DFT results

Within HSE06, CdSnPAs [I212121] (+1% biaxial strain in the (100) plane) is found to have a volume of 27.1 Å³/atom. Within r2SCAN+U, NiV2O4(SeO3)2 [P-1] is found to have an electrons per atom (filled shells, O 2p) of 4.8 and a band centre from the valence band top (filled shells, O 2p) of -2.92 eV. Within r²SCAN, LuP5O14 [C2/c, monoclinic] is found to have an electrons per atom (filled shells, Lu 5d) of 1.1, a band centre from the valence band top (filled shells, Lu 5d) of -3.72 eV, an electrons per atom (filled shells, Lu 4f) of 14, a band centre from the valence band top (filled shells, Lu 4f) of -1.25 eV, an electrons per atom (filled shells, P 3p) of 1.1 and a band centre from the valence band top (filled shells, P 3p) of -5.94 eV. Within r2SCAN+U+rVV10, HgVSbCl6 [P312, trigonal] is found to have a Curie Weiss temperature of 26 K.